Simulation summary

Crystal & Space group & Case & Method & Remark & Result \\
\hline
Cs₂BaCu₂F₇ & I4/mmm & - & r2SCAN+U & - & energy above hull 57 meV/atom; density 5.37 g/cm³ \\
Sr4Sn4O11 & P1 & electrons & r2SCAN + SOC & - & Seebeck coefficient at 600 K (doping 1e+18 per cm³) -662 μV/K; Seebeck coefficient at 600 K (doping 1e+19 per cm³) -465 μV/K; Seebeck coefficient at 600 K (doping 1e+20 per cm³) -274 μV/K; Seebeck coefficient at 600 K (doping 1e+21 per cm³) -112 μV/K \\
auricupride (Cu₃Au) & - & dilute Ta solute & r2SCAN & it replaces Au & heat of solution at saturation 1.44 eV; change of volume 1.3 Å³ per solute atom \\
Tl₃Sm₂TmSe₆ & C2/m & - & r2SCAN+rVV10 & 4f levels left out & energy above hull 3 meV/atom; density 7.44 g/cm³; formation energy with spin-orbit coupling -1.562 eV/atom \\
ScIr₃Al₂ & P4/mmm & - & r2SCAN & - & interband ε2 (3 eV) 13; interband ε2 (5 eV) 14 \\
Sn₄AsI₅ & C2/m & - & r2SCAN & - & hole mass (harmonic mean over directions) 0.138 m_e \\
ZrRhB4 & Pbam & - & r2SCAN & - & interband ε2 (0.5 eV) 68; interband ε2 (0.75 eV) 51; interband ε2 (1 eV) 33; interband ε2 (1.25 eV) 29; interband ε2 (1.5 eV) 21; interband ε2 (2 eV) 17 \\
Cu₃AsTe₄ & Pmn2₁ & - & r2SCAN+rVV10 & - & plasma frequency 1.88 eV; rms Fermi velocity 3.00 ×10⁵ m/s; resistivity times mean free path 43.3 ×10⁻¹⁶ Ω m²; lowest plasma frequency 1.51 eV; highest plasma frequency 2.06 eV; resistivity times mean free path along best axis 35.2 ×10⁻¹⁶ Ω m² \\
K₂RhCl₆ & Fm3̄m & - & r2SCAN+rVV10 & - & site moments (Rh) 0.54 μB; site moments (Cl) 0.05 μB \\
CuSbSn & P4/nmm & - & PET-OMat-S (machine-learned potential) & - & formation energy 0.1 eV/atom \\
GaTe₃Cl₄ & P1 & - & r2SCAN & - & electronic permittivity by r2SCAN 4.26 \\
SnGeO₃ & R3̄ & - & r2SCAN+rVV10 & - & shear modulus 34.0 GPa; Young's modulus 82.5 GPa; Poisson ratio 0.21; density 5.44 g/cm³; hydrostatic bulk modulus 25.7 GPa; universal anisotropy index 6.2 \\
C₆H₁₃Cl₂CoN₅O₄ & P1̄ & - & r2SCAN+rVV10 & - & mean Bader basin volume (Co) 9.6 Å³; mean Bader basin volume (C) 9.0 Å³; mean Bader basin volume (O) 17.4 Å³; mean Bader basin volume (N) 12.1 Å³; mean Bader basin volume (H) 3.0 Å³; mean Bader basin volume (Cl) 30.3 Å³ \\
MgGa₂Se₂S₂ & R3̄m & Eu_Mg, in the growth that favours it most & r2SCAN+rVV10 with HSE06 band edges & - & formation energy with Fermi level in mid gap 0.70 eV \\
Hf3Fe2Zn3 & P-62m & - & r2SCAN & - & unscreened plasma energy of free electrons 3.48 eV; least unscreened plasma energy over polarisations 2.01 eV; lowest plasmon 16.14 eV; plasmonic quality −ε1/ε2 at 633 nm 0.21; sunlight absorbed by an opaque piece 39 %; daylight through a 10 nm film 23 % \\
ε-Ag₃Sn & - & +1.5% uniaxial strain along [010], other dimensions held & r2SCAN & - & lowest optical phonon at the zone centre (negative if imaginary) 59.65 cm⁻¹ \\
Sr₆Y₂Ga₄O₁₅ & C2 & - & r2SCAN & - & electron density of states mass 0.42 m_e; effective density of conduction states at 300 K 6.9e+18 per cm³; distance to the next conduction band 1.25 eV; hole mass 13 m_e; hole density of states mass 9.4 m_e; effective density of valence states at 300 K 7.2e+20 per cm³ \\
CrH₁₆C₈O₂Br₂ & P1̄ & - & r2SCAN+rVV10 shifted to the HSE06 gap & - & refractive index at 589 nm (at 38° from c) 1.65; refractive index at 589 nm (at 45° from a) 1.70; refractive index at 589 nm (another way at 45° from a) 1.72 \\
Cd₃SnS₂F₆ & C2/m & - & HSE06 & - & calculated least direct gap 3.02 eV; calculated band gap with spin-orbit coupling 3.02 eV; calculated least direct gap with spin-orbit coupling 3.02 eV \\
LaNi2SnSb & P4/nmm & - & r2SCAN & - & density 8.21 g/cm³ \\
PdNi₂Ga & P4/mmm & -0.8% biaxial strain in the (110) plane & PBEsol & - & lowest optical phonon at the zone centre (negative if imaginary) 130.5 cm⁻¹ \\
WO₃ & P6₃/mcm & - & r2SCAN + SOC & - & undoped conductivity over relaxation time (900 K) 0.0015 ×10¹⁸ per Ω m s \\
Ir₆BeGa₄Al(2 2 1) & C2/m & - & r2SCAN & - & work function 5.1 eV \\
Sr6ScAl(BO3)6 & R-3 & La on Sr's site & r2SCAN with HSE06 band edges & further charges may be stable & unpaired electrons (charge +1) 0.00; unpaired electrons (charge 0) 1; unpaired electrons (charge -1) 0.00; unpaired electrons (charge -3) 0.00 \\
Ba(BF4)F & Pmn21 & - & r2SCAN & - & density 4.25 g/cm³; energy above competing phases -5 meV/atom; cohesive energy 5.46 eV/atom \\
Ba₂PtZn₆ & P3̄m1 & - & r2SCAN & - & unscreened plasma energy of free electrons 4.27 eV; least unscreened plasma energy over polarisations 4.11 eV; lowest plasmon 10.30 eV; plasmonic quality −ε1/ε2 at 633 nm 0.52; sunlight absorbed by an opaque piece 35 %; daylight through a 10 nm film 29 % \\
Lu₂BiSbO₈ & C2 & - & r2SCAN & - & lowest optical phonon at the zone centre (negative if imaginary) 90.79 cm⁻¹; mean electronic relative permittivity 4.932; long-wavelength refractive index (mean over directions) 2.221 \\
K2Mg2InCl7 & I4/mmm & - & r2SCAN+rVV10 & - & hole mass (in the ab plane) 0.95 m_e \\
Rb₂AgSb & Cmcm & - & HSE06 & - & calculated least direct gap 1.85 eV; calculated band gap with spin-orbit coupling 1.77 eV; calculated least direct gap with spin-orbit coupling 1.82 eV \\
NiTe₂ & Pa3̄ & - & r2SCAN & - & states at the Fermi level 0.16 per eV per atom \\
YSc₃ & Imm2 & - & r2SCAN & - & states at the Fermi level per eV per atom of its element (Y 4d) 0.74; states at the Fermi level per eV per atom of its element (Sc 3d) 0.76 \\
LiVTe₂ & C2/m & double counting: fixed, bands: r2scan, kelvin: 600 & r2SCAN+DMFT at 600 K with a fixed double counting & - & magnetic ions' share of the states at the poorer edge of the gap by DMFT, taken as 0 if there is no gap or a wide band sets it 0.00 % \\